First-principles data

| Compound | Symmetry | Functional | Remark | Result |
|---|---|---|---|---|
| HHfNbS4 | P6_3/mmc, #194 | r2SCAN+D4 | or more | effective electron mass m_n* in the direction of largest mass 50 m₀; highest hole effective mass in any crystal direction 50 m₀ |
| Ruddlesden–Popper K2O7SrTa2 | - | a calculation of effective masses (r2SCAN on HSE06's structure, without spin-orbit coupling) | or more | effective electron mass m_n* in the direction of largest mass 50 m₀ |
| HfO6TaY | Pc, #7 | a calculation of effective masses (r2SCAN on HSE06's structure, without spin-orbit coupling) | or more | effective electron mass m_n* in the direction of largest mass 50 m₀; highest hole effective mass in any crystal direction 50 m₀ |
| LiMg2O10Ta3 | Amm2, #38 | a calculation of effective masses (r2SCAN on HSE06's structure, without spin-orbit coupling) | or more | effective electron mass m_n* in the direction of largest mass 50 m₀ |
| CaN2Ti | Pmmn, #59 | a calculation of effective masses (r2SCAN on HSE06's structure, without spin-orbit coupling) | or more | effective electron mass m_n* in the direction of largest mass 50 m₀ |
| CrLiSe2 | R-3m, #166 | r2SCAN | or more | effective electron mass m_n* in the direction of largest mass 50 m₀ |
| GaNbO6Pb2 | Amm2, #38 | r2SCAN | or more | effective electron mass m_n* in the direction of largest mass 50 m₀ |
| Li2O7SrV2 | I4/mmm, #139 | r2SCAN | or more | effective electron mass m_n* in the direction of largest mass 50 m₀ |
| zirconium nitride iodide | R-3m, #166 | r2SCAN+rVV10 | or more | effective electron mass m_n* in the direction of largest mass 50 m₀ |